compound  symmetry  case  expt.  theory  remark  result
zinc-blende SiC  -  Mo(Si)  -  DD-RSH-CAM  -  emission width at 300 K (hole capture at charge 0) 0.42 eV
Mo2ULi2O10  P-1, no. 2  electron transport  -  HSE06 + SOC  The electrons are so heavy that they may hop rather than move in bands, which the calculation assumes  Seebeck coefficient at 600 K (doping 1e+18 per cm³) -771 μV/K; Seebeck coefficient at 600 K (doping 1e+19 per cm³) -573 μV/K; Seebeck coefficient at 600 K (doping 1e+20 per cm³) -374 μV/K; Seebeck coefficient at 600 K (doping 1e+21 per cm³) -168 μV/K
La2SnSe  I41/amd  -  -  r2SCAN+rVV10  -  energy of formation -1.61 eV/atom
Cs3Ho3PuS8  R-3m  -  -  r2SCAN+rVV10  -  site moments without 4f moments (Pu) 4.00 μB
Cu3(TeO3)2Br2  C2/m  -  -  r2SCAN+U+rVV10  -  net moment 0.00 μB/atom
Au2O3  Fdd2, no. 43  Cu(i), chemical potential limit: equilibrium with host decomposition phases  -  r2SCAN with HSE06 band edges  -  formation energy with Fermi level at valence band top (charge +1) 0.78 eV; formation energy with Fermi level at valence band top (charge 0) 3.05 eV
Sr4OF6  P42/nmc, no. 137  -  -  r2SCAN  -  quadrupole coupling size (O) 1.18 MHz; highest NQR line (O) 0.354 MHz
Cd4TeS3  R3m  -  -  HSE06 + SOC  -  undoped Seebeck coefficient (a, 300 K) -74 μV/K; undoped Seebeck coefficient (a, 600 K) -46 μV/K; undoped Seebeck coefficient (a, 900 K) -43 μV/K; undoped Seebeck coefficient (c, 300 K) -725 μV/K; undoped Seebeck coefficient (c, 600 K) -436 μV/K; undoped Seebeck coefficient (c, 900 K) -344 μV/K
SnInCaH  P3m1, no. 156  -  -  LDA  -  bulk modulus 46 GPa
Tl3SbBr6  P42/m  -  -  HSE06  -  computed least direct gap 2.85 eV; computed band gap with spin-orbit coupling 2.30 eV; computed least direct gap with spin-orbit coupling 2.48 eV
PdPbF4  I4/mcm, no. 140  holes  -  r2SCAN + SOC  The undoped crystal's own electrons and holes change the coefficient by 10 μV/K or more up to 10¹⁹ per cm³ at 900 K, and the second set's often at heavier doping and lower temperature too. Those values, of which some even have their sign reversed, hang on the gap, and on giving electrons and holes the same relaxation time. r2SCAN usually makes a gap too narrow. HSE06 gives these bands a gap of 2.87 eV; The holes are so heavy that they may hop rather than move in bands, which the calculation assumes  Seebeck coefficient at 900 K (doping 1e+18 per cm³) -124 μV/K; Seebeck coefficient at 900 K (doping 1e+19 per cm³) 652 μV/K; Seebeck coefficient at 900 K (doping 1e+20 per cm³) 480 μV/K; Seebeck coefficient at 900 K (doping 1e+21 per cm³) 283 μV/K
MgB4O7(210) surface  Cmcm, no. 63  terminated by BO (out of B3O6) over BO, B2O5 (out of B3O6) and Mg  -  r2SCAN  -  outer atoms move out from slab middle (B) -0.27 Å; outer atoms move out from slab middle (O) 0.02 Å
MnK2S2(010) surface  Ibam, no. 72  terminated by K over S  -  r2SCAN+rVV10  -  surface energy 0.31 J/m2
Ti2ZrO  Cmmm, no. 65  -  -  r2SCAN  -  states at the Fermi level per eV per atom of its element (Zr 4d) 0.75; states at the Fermi level per eV per atom of its element (Ti 3d) 0.65; states at the Fermi level per eV per atom of its element (O 2p) 0.025
TiHfAsP  P63mc, no. 186  Te(P), on 1 of 8 sublattice sites  -  r2SCAN  -  density of states within about 0.4 eV of the Fermi level 0.370 states/eV per atom
Ni3P  Cmcm, no. 63  -  Ni3P (schreibersite, I-4): bulk modulus = 195 GPa (298 K, isothermal, third-order Birch-Murnaghan fit, powder and single-crystal data, synchrotron XRD compression)  r2SCAN  -  highest mode slope 3.3 cm-1/GPa; highest mode Gruneisen parameter 1.68; least Gruneisen parameter of modes from 50 cm-1 1.6; bulk modulus 219 GPa